r2SCAN+rVV10 run on monoclinic SrSO4·H2O in C2/c, monoclinic finished: density = 2.70 g/cm³, energy above competing phases = 85 meV/atom, cohesive energy = 4.59 eV/atom
r²SCAN run on rhombohedral Ra3BaPt2 in R3m, rhombohedral finished: density = 6.88 g/cm³, energy above competing phases = 1 meV/atom, cohesive energy = 3.63 eV/atom, states at Fermi level = 0.43 per eV per atom
r²SCAN run on orthorhombic Cs2CuAs2O7 in Imm2, orthorhombic finished: density = 3.38 g/cm³, cohesive energy = 4.09 eV/atom
r2SCAN+rVV10 run on AgRuF7 in P21 finished: density = 4.58 g/cm³, cohesive energy = 3.55 eV/atom
r²SCAN run on MnGa2As3 in Imm2 finished: density = 5.04 g/cm³, energy above competing phases = 127 meV/atom, cohesive energy = 3.24 eV/atom, states at Fermi level = 0.26 per eV per atom
r²SCAN run on molysite (iron(III) chloride) finished: density = 2.76 g/cm³, energy above competing phases = -70 meV/atom, cohesive energy = 3.23 eV/atom [lab value: density 2.898 g/cm³ (298 K), cohesive energy 3.05 eV per atom (heats of formation)]
optB86b-vdW run on NbSeCl in P63mc finished: density = 5.50 g/cm³
r2SCAN+rVV10 run on trigonal V2MoO8 in P-3m1, trigonal finished: density = 3.69 g/cm³, energy above competing phases = 78 meV/atom, cohesive energy = 5.79 eV/atom
r²SCAN run on monoclinic AcHfF7 in P21/m, monoclinic finished: density = 7.25 g/cm³, energy above competing phases = -6 meV/atom, cohesive energy = 6.09 eV/atom
r2SCAN+rVV10 run on rhombohedral NaPt2InO6 in R3, rhombohedral finished: density = 8.79 g/cm³, cohesive energy = 4.45 eV/atom
r²SCAN run on Ce2GaB9 in Cmmm finished: density = 5.38 g/cm³, energy above competing phases = 11 meV/atom, cohesive energy = 6.14 eV/atom
r2SCAN+D3 run on hexagonal LaHBr2 in P63/mmc, hexagonal finished: density = 4.86 g/cm³, energy above competing phases = -44 meV/atom